Simulation summary

Crystal; Symmetry; Functional; Magnetic moment per formula unit [μB]
Au7Hg; R-3m; r2SCAN; 0.00